Within r2SCAN, Ni3Pt2Zn4 (C2/m) is found to have a reflectance (450 nm) of 53 %, a reflectance (550 nm) of 59 %, a reflectance (633 nm) of 64 % and a reflectance (650 nm) of 65 %.